DFT results

Task: estimate the DFT (r2SCAN) result for AuPd7Sb2 in I4/mmm.
Answer: mean interband ε″ (800–2500 nm) 32

Task: estimate the DFT (r2SCAN) result for KPt4B4 in I4/m.
Answer: mean interband ε″ (800–2500 nm) 30

Task: estimate the DFT (r2SCAN) result for LaPt3Ge in I4mm.
Answer: mean interband ε″ (800–2500 nm) 37

Q: What does DFT (r2SCAN) give for AlTa2Hf2C3 in P6_3/mmc?
A: The mean interband ε″ (800–2500 nm) is 18.

Task: estimate the DFT (r2SCAN) result for Ga4RuNi2La in R-3m.
Answer: mean interband ε″ (800–2500 nm) 26

Task: estimate the DFT (r2SCAN) result for Zr5Ga2Sn2 in Cmce.
Answer: mean interband ε″ (800–2500 nm) 30

Q: What does DFT (r2SCAN) give for Sn2Y5Si2 in Cmce?
A: The mean interband ε″ (800–2500 nm) is 26.

Task: estimate the DFT (r2SCAN) result for Al2Ga4Ba3 in C2/m.
Answer: mean interband ε″ (800–2500 nm) 20

Task: estimate the DFT (r2SCAN) result for AlZn3La in Cmme.
Answer: mean interband ε″ (800–2500 nm) 30

Q: What does DFT (r2SCAN) give for Pd8Ca2As in Amm2?
A: The mean interband ε″ (800–2500 nm) is 40.

Task: estimate the DFT (r2SCAN) result for RhCr4Ta5 in P4/mmm.
Answer: mean interband ε″ (800–2500 nm) 44

Q: What does DFT (r2SCAN) give for TaPd4Au4 in I4/mmm?
A: The mean interband ε″ (800–2500 nm) is 41.

Q: What does DFT (r2SCAN) give for AlPdRhZr in I-4m2?
A: The mean interband ε″ (800–2500 nm) is 29.

Q: What does DFT (r2SCAN) give for Al6Mo in Cmcm?
A: The mean interband ε″ (800–2500 nm) is 27.

Q: What does DFT (r2SCAN) give for Ti2Hf3Ge3 in P6_3/mcm?
A: The mean interband ε″ (800–2500 nm) is 27.

Q: What does DFT (r2SCAN) give for Fe2MnTaC in P4/mmm?
A: The mean interband ε″ (800–2500 nm) is 30.

Q: What does DFT (r2SCAN) give for Cu3ZnTe4 in P-43m?
A: The mean interband ε″ (800–2500 nm) is 25.

Q: What does DFT (r2SCAN) give for Au3Ni2Ti3 in P-62m?
A: The mean interband ε″ (800–2500 nm) is 39.

Task: estimate the DFT (r2SCAN) result for La3Ru2Sn3 in C2/m.
Answer: mean interband ε″ (800–2500 nm) 35

Task: estimate the DFT (r2SCAN) result for VTa3B8 in P6/mmm.
Answer: mean interband ε″ (800–2500 nm) 45

Q: What does DFT (r2SCAN) give for NiPdPtAu in P4mm?
A: The mean interband ε″ (800–2500 nm) is 46.

Q: What does DFT (r2SCAN) give for Ir2Y7Se2 in Imm2?
A: The mean interband ε″ (800–2500 nm) is 30.

Task: estimate the DFT (r2SCAN) result for Zn2Cu2PtNi2 in C2/m.
Answer: mean interband ε″ (800–2500 nm) 40

Q: What does DFT (r2SCAN) give for Y2Sc4Ge3O2 in I4/mmm?
A: The mean interband ε″ (800–2500 nm) is 15.